Compound  Symmetry  Case  Functional  Remark  Result
Nb5B6(010) (Cmmm)/YNiSb(100) (F-43m) interface  -  -  r2SCAN+rVV10 with HSE06 band edges  this method failed a lab check: a barrier's change between two metals on one substrate  φBn 0.138 eV; φBp 0.263 eV
Mg2TiO4  P4122  Ti on Mg's site, site 4a at 0 0.25 0  HSE06 hybrid DFT  further charges may be stable  (2+/+) CTL above the VBM 3.69 eV; (2+/+) CTL below the CBM 1.54 eV; (+/−) CTL above the VBM 4.39 eV; (+/−) CTL below the CBM 0.85 eV
HfCo4Zn2Ge  P4/mmm  constrained to the HfRu4Zn2Ge lattice  r2SCAN meta-GGA  -  bulk elastic modulus 14 GPa
CaMgGa3  Cmcm  -  r2SCAN meta-GGA  -  worst-axis resistivity scaling figure of merit ρ0 × λ 40.1 ×10⁻¹⁶ Ω m²
Ti2NbMo  F-43m  -  r2SCAN meta-GGA  -  interband imaginary permittivity ε″ at 3 eV 18; interband imaginary permittivity ε″ at 5 eV 12
Ni5Zn3  Cmmm  -  r2SCAN meta-GGA  -  saturation magnetization 0.14 T; spin polarization P at the Fermi energy -51 %
Pr3IrO7  Cmcm  -  r2SCAN meta-GGA  4f levels left out  hull distance 6 meV atom⁻¹; density ρ 7.70 g/cc; net magnetic moment excluding 4f moments 0.00 μB per formula unit; SOC-corrected formation energy -2.762 eV atom⁻¹
Nb4MoGe2P  I4/mcm  -  r2SCAN meta-GGA  -  formation energy per atom -0.59 eV atom⁻¹
Ba8Al10O5(BO3)12  P-1  interstitial H atom  HSE06 hybrid DFT  -  (+/−) CTL above the VBM 3.96 eV; (+/−) CTL below the CBM 2.29 eV
KPtAgH6  P312  -  r2SCAN meta-GGA  -  number of 3p electrons per potassium atom in filled states 6.0; barycentre of the filled part of the K 3p band referenced to the valence band edge Ev -13.45 eV; number of 5d electrons per platinum atom in filled states 8.8; barycentre of the filled part of the Pt 5d band referenced to the valence band edge Ev -3.52 eV; number of 4d electrons per silver atom in filled states 9.9; barycentre of the filled part of the Ag 4d band referenced to the valence band edge Ev -2.97 eV
C6H10Cu4I4N8S2  P-1  -  r2SCAN+rVV10  -  EFG tensor eigenvalue Vzz for S -26.6 ×10²¹ V/m²; asymmetry parameter of the electric field gradient at S 0.73; absolute value of eQV_zz/h at the sulfur nucleus 44.6 MHz; highest S NQR frequency 24.2 MHz
Ta6RhPt  Pm-3  -  r2SCAN meta-GGA  -  mean atoms-in-molecules (AIM) basin volume for Ta 15.5 Å3; mean atoms-in-molecules (AIM) basin volume for Rh 20.7 Å3; mean atoms-in-molecules (AIM) basin volume for Pt 22.7 Å3
C15 EuRh2  -  -  HSE06 hybrid DFT  -  calculated bandgap 0.00 eV
hexagonal cobalt(II) oxide  -  double counting: following, kelvin: 600  PBEsol+DMFT at 600 K, paramagnetic  -  DMFT band gap in the paramagnetic phase 2.5 eV; largest screened local moment along one axis from paramagnetic DMFT 2.90 μB; largest instantaneous local magnetic moment along one axis from DMFT 2.88 μB
Li3CuB3O7  P-1  -  r2SCAN+U  -  avg. Bader charge (Li) 0.90 e; avg. Bader charge (Cu) 1.24 e; avg. Bader charge (B) 2.41 e; avg. Bader charge (O) -1.60 e
marcasite-type ruthenium diantimonide  Pnnm  -  r2SCAN shifted to the HSE06 gap  -  long-wavelength index of refraction 4.40; high-frequency dielectric constant ε∞ 19.4; index of refraction at 589 nm 4.92; optical anisotropy Δn in the long-wavelength limit 0.773; birefringence at 589 nm 0.731; lowest photon energy with direct absorption coefficient α_dir ≥ 1 μm⁻¹ 1.07 eV
CuFeO2  I-42d  -  r2SCAN+U  -  maximal altermagnetic spin-splitting energy 0.16 eV; mean altermagnetic band splitting 0.025 eV; E(lowest non-altermagnetic order) − E(lowest altermagnetic order) 37.1 meV per magnetic atom
Sc5GeS4  I4/m  -  r2SCAN meta-GGA  -  a-axis resistivity at 300 K 25 μΩ-cm; electrical resistivity along the c axis at 300 K 24 μΩ-cm
MnCoRuSn  Pmmm  -  r2SCAN meta-GGA  -  νH 0.272; vL (polycrystal) 5.381 km s⁻¹; transverse wave speed cT in a polycrystalline solid 3.011 km s⁻¹; Debye temperature derived from elastic moduli 409.9 K
Mn3B2  P4/mbm  (101) facet, film thickness 3.8 Å  HISS  doubtful  vacuum work function 4.27 eV
Ca2HfO4  Pbca  -  r2SCAN shifted to the HSE06 gap  -  long-wavelength index of refraction 1.88; high-frequency dielectric constant ε∞ 3.54; index of refraction at 589 nm 1.91; optical anisotropy Δn in the long-wavelength limit 0.020; birefringence at 589 nm 0.021; Abbe number 44
SrSc2Ir9  R-3m  -  r2SCAN meta-GGA  -  Sr 4d contribution to N(EF) in states per eV per Sr atom 0.35; Sc 3d contribution to N(EF) in states per eV per Sc atom 0.36; Ir 5d contribution to N(EF) in states per eV per Ir atom 1.18
SrCa3Sn4O12  Pm  -  HSE06 hybrid DFT  -  calculated bandgap 3.98 eV
bismuth disulfide (BiS2)  C2/m  -  r2SCAN + spin-orbit coupling  The undoped crystal's own electrons and holes change the coefficient by 10 μV/K or more up to 10¹⁸ per cm³ at 900 K, and the second set's often at heavier doping and lower temperature too. Those values hang on the gap, and on giving electrons and holes the same relaxation time. r2SCAN usually makes a gap too narrow. HSE06 gives these bands a gap of 1.47 eV  intrinsic Seebeck coefficient at 600 K with DOS scattering -846 μV K⁻¹; intrinsic Seebeck coefficient at 900 K with DOS scattering -569 μV K⁻¹
CoPt3Se6  R-3  -  vdW-DF-C09  -  formation energy per atom -0.15 eV atom⁻¹
La3CuAg  Cmcm  -  r2SCAN meta-GGA  -  number of 4d electrons per silver atom in filled states 9.7; centre of gravity of the occupied Ag 4d states with respect to the Fermi energy -5.23 eV
Mo3WSe12  P-1  -  PET-MAD-S 1.6 (machine-learned potential)  -  V/N 22.7 Å³ per atom
InBi3  C222  -  r2SCAN+rVV10  -  interband imaginary permittivity ε″ at 3 eV 6.2; interband imaginary permittivity ε″ at 5 eV 4.3
CuRhO3  Cmmm  -  r2SCAN+U  -  plasma frequency ωp 1.65 eV; r.m.s. Fermi speed 1.43 ×10⁵ m/s; bulk resistivity × electron mean free path 28.5 ×10⁻¹⁶ Ω m²; ħω_p,min 1.16 eV; max. plasma freq. 2.05 eV; resistivity × MFP along the best axis 19.5 ×10⁻¹⁶ Ω m²
TeS  P1  electrons  HSE06 + spin-orbit coupling  -  S at carrier concentration 1e+18 cm⁻³ and T = 300 K -442 μV K⁻¹; S at carrier concentration 1e+19 cm⁻³ and T = 300 K -248 μV K⁻¹; S at carrier concentration 1e+20 cm⁻³ and T = 300 K -88 μV K⁻¹; S at carrier concentration 1e+21 cm⁻³ and T = 300 K -49 μV K⁻¹
NaMgAl2SbTe3  Cm  -  r2SCAN+rVV10  -  bulk elastic modulus 38 GPa
barringerite (diiron phosphide)  -  -  r2SCAN meta-GGA  -  intensity reflection coefficient at 450 nm 54 %; intensity reflection coefficient at 550 nm 54 %; intensity reflection coefficient at 633 nm 56 %; intensity reflection coefficient at 650 nm 57 %